First-principles data

CsRbSn2Br6 (space group R32) by PET-OMAD-S (machine-learned potential) (remark: doubtful: the cell and its end members may not have kept one structure) -> formation energy referenced to the R$\bar{3}$c phases of CsSnBr$_3$ and RbSnBr$_3$ 1.068 meV/atom